| crystal | space group | functional | result |
|---|---|---|---|
| AlLa2O6Sc | P21/c, No. 14 | DFT (PBEsol) | unit cell volume 238.5 Å³; number of formula units Z 2 |
| B2 InTe | - | DFT (PBE) | unit-cell volume (2 atoms) 58.62 Å³; volume per atom 29.31 Å³ |
| Ge3HfO8 | Cmmm | r2SCAN meta-GGA | volume of the conventional unit cell (Z = 2) 243.1 Å³ |
| CoFeNiPd | Pmmm, No. 47 | DFT (PBEsol) | unit cell volume (Z = 1) 47.19 Å³; volume per atom 11.80 Å³ |